Calculated properties

rock-salt CaO in Fm-3m, Ca migration by the vacancy mechanism, charge: 2, path: the easiest | r2SCAN on a learned potential's paths | migration barrier E<sub>m</sub> 2.00 eV